| crystal | symmetry | method | result |
|---|---|---|---|
| rhombohedral Mg2S4SeZn3 | R3m | DFT-PBEsol | unit cell volume (hexagonal axes, 30 atoms) 647.2 Å³ |
| orthorhombic Au2Pd3 | Immm | DFT-PBE | unit cell volume 163.2 Å³; number of formula units Z 2 |
| gamma-CuI | F-43m | DFT-PBEsol | unit cell volume 209.9 Å³; number of atoms in the cell 8; volume per atom 26.23 Å³ |
| YAg | Pm-3m | DFT (LDA) | conventional cell volume 44.28 Å³; number of formula units Z 1; volume per atom 22.14 Å³ |
| orthorhombic Ca3Pt4Zn4 | Immm | DFT-r2SCAN | volume of the conventional unit cell 417.6 Å³; number of formula units Z 2 |
| orthorhombic AuBaSn | Pnma | PET-MAD-S 1.6 (machine-learned potential) | cell volume (12 atoms) 347.3 Å³ |
| Ta3NbO10 | Amm2 | CHGNet 0.3.0 (machine-learned potential) | unit cell volume 504.2 Å³; number of formula units Z 2; volume per atom 18.01 Å³ |
| alpha-GaN | - | GFN1-xTB (tight binding) | volume of the unit cell 51.83 Å³; number of formula units Z 2 |
| monoclinic Na2S2SbScSe2 | P2/m | PET-MAD-S 1.6 (machine-learned potential) | volume of the unit cell (Z = 1) 184.9 Å³; volume per atom 23.11 Å³ |
| tetragonal Br5ClCs2Ru | I4mm | DFT-r2SCAN | unit-cell volume (Z = 2) 619.0 Å³ |
| trigonal CsI3K2 | P-3m1 | DFT-r2SCAN | unit cell volume 294.2 Å³; number of atoms in the cell 6 |
| orthorhombic Co6GeMn5 | Immm | DFT-r2SCAN | volume of the conventional unit cell (24 atoms) 275.5 Å³; volume per atom 11.48 Å³ |
| triclinic ordered WS0.5Se1.5 | P-1 | rVV10 | volume of the unit cell 260.0 Å³; number of atoms in the cell 12 |
| orthorhombic Hf2O8TiV | Pmm2 | PET-OMat-S (machine-learned potential) | volume of the conventional unit cell (Z = 1) 154.9 Å³ |
| CdSnSeO6 | P312 | MACE-MPA-0 (machine-learned potential) | volume of the unit cell 114.2 Å³; number of atoms in the cell 9 |
| trigonal MoS3TeZr | P3m1 | DFT (LDA) | volume of the conventional unit cell 120.2 Å³; number of formula units Z 1 |
| monoclinic O3Sc2 | C2/m | rigid-ion Morse (force field) | volume of the unit cell (20 atoms) 243.7 Å³ |
| zinc-blende InP | F-43m | DFT-PBEsol | unit cell volume 203.1 Å³; number of atoms in the cell 8 |
| monoclinic Na5O6Pu | C2/m | DFT-r2SCAN | unit cell volume (24 atoms) 305.5 Å³ |
| monoclinic FGaSe | C2/m | rev-vdW-DF2 | volume of the unit cell (12 atoms) 232.8 Å³; volume per atom 19.40 Å³ |
| K2Ni5Si4 | C2/m | DFT-r2SCAN | cell volume V 399.7 Å³; number of formula units Z 2 |
| monoclinic Ge3SSe2 | C2/c | r2SCAN+rVV10 | volume of the conventional unit cell 505.1 Å³; number of formula units Z 4 |
| rock-salt CdTe | Fm-3m | DFT-r2SCAN | conventional cell volume (8 atoms) 225.3 Å³ |
| monoclinic Na3S6Sb2Sc | C2/m | DFT-r2SCAN | unit-cell volume 526.1 Å³; number of formula units Z 2; volume per atom 21.92 Å³ |